GGA-PBEsol predicts that SnV16S24 (P-1, triclinic) has a M_tot per f.u. of 0.01 Bohr magnetons.
PBE+U gives Cs3MnF7 (P4/mbm, tetragonal) a M_tot per f.u. of 3.00 Bohr magnetons.
r²SCAN predicts that Ca3YO4 (Cmmm) has a M_tot per f.u. of 0.00 Bohr magnetons.
GGA-PBE predicts that Mo5SiB2 (I4/mcm) has a M_tot per f.u. of 0.00 Bohr magnetons.
r2SCAN+rVV10 gives PbCd4Al12S21 (Fmm2, orthorhombic) a M_tot per f.u. of 0.00 Bohr magnetons.
GGA-PBE predicts that Co2Cu (P-3m1, trigonal) (remark: other calculations of this phase find no net moment) has a M_tot per f.u. of 3.15 Bohr magnetons.
LDA predicts that MnFeCo2 (P4mm, tetragonal) (remark: doubtful; another spin order may be lower) has a M_tot per f.u. of 1.64 Bohr magnetons.
r²SCAN gives Ta2CN (P4/mmm) a M_tot per f.u. of 0.00 Bohr magnetons.
r²SCAN gives LuO(OH) (P2_1/m, monoclinic) a M_tot per f.u. of 0.00 Bohr magnetons.
r²SCAN predicts that BaMo2As2 (Cmcm) has a M_tot per f.u. of 0.00 Bohr magnetons.
GGA-PBEsol predicts that USbSe (P4/nmm, tetragonal) has a M_tot per f.u. of 2.59 Bohr magnetons.
r²SCAN predicts that Cu3Ta7O19 (P6_3/m, hexagonal) has a M_tot per f.u. of 0.00 Bohr magnetons.